DFT results

Ba4FeGa2S6F4 in Pnma / r2SCAN shifted to the HSE06 gap / long-wavelength refractive index: 1.97 / ε∞: 3.87 / refractive index at 589 nm: 2.01 / optical birefringence (λ → ∞): 0.052 / Δn(589 nm): 0.063 / Abbe coefficient: 30
sodium palladium sulfide (NaPd2S3) in P-3m1 / r2SCAN shifted to the HSE06 gap / long-wavelength refractive index: 3.21 / ε∞: 10.3 / refractive index at 589 nm: 3.12 / optical birefringence (λ → ∞): 0.815 / Δn(589 nm): 0.219 / threshold energy for direct absorption of 1 per micrometer: 1.55 eV
copper gold fluoride (CuAu2F6) in C2/c / r2SCAN shifted to the HSE06 gap / long-wavelength refractive index: 2.02 / ε∞: 4.10 / refractive index at 589 nm: 2.24 / optical birefringence (λ → ∞): 0.574 / Δn(589 nm): 0.854 / threshold energy for direct absorption of 1 per micrometer: 2.55 eV
cobalt tin fluoride (CoSnF4) in P-1 / r2SCAN+U shifted to the HSE06 gap / long-wavelength refractive index: 1.77 / ε∞: 3.12 / refractive index at 589 nm: 1.81 / optical birefringence (λ → ∞): 0.080 / Δn(589 nm): 0.100 / Abbe coefficient: 26
copper uranium selenide (Cu2U3Se7) in P6_3 / r2SCAN shifted to the HSE06 gap / long-wavelength refractive index: 3.61 / ε∞: 13.0 / refractive index at 589 nm: 3.49 / optical birefringence (λ → ∞): 0.282 / Δn(589 nm): 0.077 / threshold energy for direct absorption of 1 per micrometer: 1.03 eV
cesium manganese vanadium oxide (Cs3Mn3V4O16) in P-1 / r2SCAN+U shifted to the HSE06 gap / long-wavelength refractive index: 1.93 / ε∞: 3.71 / refractive index at 589 nm: 1.99 / optical birefringence (λ → ∞): 0.131 / Δn(589 nm): 0.151 / threshold energy for direct absorption of 1 per micrometer: 2.92 eV
thallium manganese bromide (TlMnBr6) in C2/m / r2SCAN+U+rVV10 shifted to the HSE06 gap / long-wavelength refractive index: 2.58 / ε∞: 6.66 / refractive index at 589 nm: 2.62 / optical birefringence (λ → ∞): 0.249 / Δn(589 nm): 1.111 / threshold energy for direct absorption of 1 per micrometer: 1.27 eV
Cs2BrClF8 in Immm / r2SCAN shifted to the HSE06 gap / long-wavelength refractive index: 1.65 / ε∞: 2.73 / refractive index at 589 nm: 1.68 / optical birefringence (λ → ∞): 0.343 / Δn(589 nm): 0.371 / Abbe coefficient: 36
C13H21BrMgO in P-1 / r2SCAN+rVV10 shifted to the HSE06 gap / long-wavelength refractive index: 1.67 / ε∞: 2.79 / refractive index at 589 nm: 1.70 / optical birefringence (λ → ∞): 0.168 / Δn(589 nm): 0.191 / Abbe coefficient: 31
Ba6As3N in R-3 / r2SCAN+rVV10 shifted to the HSE06 gap / long-wavelength refractive index: 2.67 / ε∞: 7.15 / refractive index at 589 nm: 3.09 / optical birefringence (λ → ∞): 0.063 / Δn(589 nm): 0.024 / threshold energy for direct absorption of 1 per micrometer: 1.68 eV
BaMnO2I in Cmcm / r2SCAN+U+rVV10 shifted to the HSE06 gap / long-wavelength refractive index: 1.96 / ε∞: 3.84 / refractive index at 589 nm: 2.01 / optical birefringence (λ → ∞): 0.133 / Δn(589 nm): 0.147 / Abbe coefficient: 25
scandium neptunium chloride (ScNpCl6) in C2/m / r2SCAN+rVV10 shifted to the HSE06 gap / long-wavelength refractive index: 1.86 / ε∞: 3.46 / refractive index at 589 nm: 1.92 / optical birefringence (λ → ∞): 0.129 / Δn(589 nm): 0.177 / Abbe coefficient: 16